Task: estimate the LDA result for In₄P₂AsSb (I4̄, No. 82).
Answer: cell volume V (16 atoms) 435.0 Å³

Task: estimate the r2SCAN+U, at 300 K with vibrations result for blythite (Mn₅Si₃O₁₂).
Answer: cell volume V 1682 Å³ and number of formula units Z 8

Task: estimate the HSE12s result for Ti6In2N (P-3m1).
Answer: cell volume V (Z = 1) 144.6 Å³

Task: estimate the r2SCAN result for Y3ScO6 (R-3).
Answer: cell volume V (hexagonal axes) 846.2 Å³, number of atoms in the cell 60 and volume per atom 14.10 Å³

Task: estimate the PET-MAD-S 1.6 (machine-learned potential) result for MoPb2 (P6222).
Answer: cell volume V 199.2 Å³, number of atoms in the cell 9 and volume per atom 22.13 Å³

Q: What does revTPSS give for Zn₂PBr (P6̄m2, No. 187)?
A: The cell volume V (4 atoms) is 85.54 Å³.

Q: What does r2SCAN give for NaGaSi7 (C2/m)?
A: The cell volume V (Z = 4) is 715.3 Å³.

Q: What does r2SCAN give for BaSrCuSi₃ (Fmmm, No. 69)?
A: The cell volume V (Z = 8) is 1152 Å³.

Task: estimate the r2SCAN result for Be₄AlC₂N (P3m1, No. 156).
Answer: cell volume V (Z = 1) 61.76 Å³

Q: What does r2SCAN+rVV10 give for Cd₃MnS₄ (P4̄3m, No. 215)?
A: The cell volume V (Z = 1) is 192.9 Å³ and the volume per atom is 24.11 Å³.

Q: What does PBEsol give for Sr₃MnN₃ (P6₃/m, No. 176)?
A: The cell volume V is 260.1 Å³ and the number of atoms in the cell is 14.

Q: What does r2SCAN+rVV10 give for MgCd2ZnSe4 (I-4)?
A: The cell volume V (16 atoms) is 418.7 Å³ and the volume per atom is 26.17 Å³.

Q: What does r2SCAN give for Y2Fe2C2H (Pmmm)?
A: The cell volume V (7 atoms) is 94.57 Å³ and the volume per atom is 13.51 Å³.

Task: estimate the r2SCAN+rVV10 result for CuGaGeTe4 (I-4).
Answer: cell volume V 405.0 Å³ and number of atoms in the cell 14

Task: estimate the PET-OMat-S (machine-learned potential) result for Rh8Ni (I4/mmm).
Answer: cell volume V 247.4 Å³, number of atoms in the cell 18 and volume per atom 13.74 Å³

Q: What does r2SCAN give for CsS₂AtO₈ (C2/m, No. 12)?
A: The cell volume V is 457.4 Å³, the number of atoms in the cell is 24 and the volume per atom is 19.06 Å³.

Q: What does r2SCAN+rVV10 give for TlLaSiS₄ (P2₁/m, No. 11)?
A: The cell volume V is 353.8 Å³, the number of atoms in the cell is 14 and the volume per atom is 25.27 Å³.

Task: estimate the r2SCAN+rVV10 result for MgHg₂CdTe₄ (I4̄2m, No. 121).
Answer: cell volume V (16 atoms) 549.4 Å³

Q: What does r2SCAN+rVV10 give for SrLaAuSe2S (Cmcm)?
A: The cell volume V (Z = 4) is 615.6 Å³ and the volume per atom is 25.65 Å³.

Q: What does r2SCAN give for Si₂BAs (I4̄2d, No. 122)?
A: The cell volume V (16 atoms) is 259.7 Å³.

Q: What does PBE give for Y₃Sn (P6₃/mmc, No. 194)?
A: The cell volume V is 228.1 Å³ and the number of formula units Z is 2.

Task: estimate the B3LYP result for orthorhombic Sb2Se3 (Pnma).
Answer: cell volume V (20 atoms) 702.6 Å³

Task: estimate the HSE06 result for AgZnAuSiTe₄ (I4̄, No. 82).
Answer: cell volume V (Z = 2) 475.2 Å³ and volume per atom 29.70 Å³

Task: estimate the PET-OMAD-S (machine-learned potential) result for AuInTeSe (P1, No. 1).
Answer: cell volume V (Z = 2) 220.8 Å³ and volume per atom 27.60 Å³

Q: What does PBEsol give for HfTiMoCo (F4̄3m, No. 216)?
A: The cell volume V (16 atoms) is 240.9 Å³.

Task: estimate the PET-OMat-S (machine-learned potential) result for AuSnAs (R3m, No. 160).
Answer: cell volume V (hexagonal axes) 282.1 Å³ and number of atoms in the cell 9

Task: estimate the r2SCAN result for Mg₃PdAl₃SnGe (P6̄, No. 174).
Answer: cell volume V (Z = 1) 168.3 Å³ and volume per atom 18.70 Å³

Q: What does revTPSS give for InGa₃AlSb₅ (R3m, No. 160)?
A: The cell volume V (hexagonal axes) is 904.8 Å³ and the number of atoms in the cell is 30.

Task: estimate the PBEsol result for In₂GaBAlSb₅ (C2, No. 5).
Answer: cell volume V 1140 Å³ and number of formula units Z 4

Q: What does MACE-MPA-0 (machine-learned potential) give for MoReS2Te2 (Imm2)?
A: The cell volume V is 533.0 Å³ and the number of atoms in the cell is 24.

Q: What does r2SCAN+SOC give for MgCd₂SbClI₂ (Pm, No. 6)?
A: The cell volume V (7 atoms) is 265.9 Å³.

Task: estimate the r2SCAN+rVV10 result for CsCu₃S₄ (I4̄2m, No. 121).
Answer: cell volume V 341.0 Å³ and number of atoms in the cell 16